Calculated properties

[r²SCAN] MnCoP2 [Pmc21]: cell volume V = 93.44 Å³, number of formula units Z = 2
[PET-OMat-S+D3(BJ) (machine-learned potential)] Ga2SeS [P63mc]: cell volume V (8 atoms) = 184.2 Å³
[r²SCAN] FeIr3 [Fmmm] (remark: doubtful): cell volume V (16 atoms) = 220.6 Å³
[r²SCAN+rVV10] CsYbBr3 [Pnma]: cell volume V = 717.0 Å³, number of formula units Z = 4, volume per atom = 35.85 Å³